DFT results

compound & symmetry & functional & unit cell volume (Z = 2) [Å³] \\
\hline
RhNi3Cu4 & I4/mmm, no. 139 & GGA-PBEsol & 180.5 \\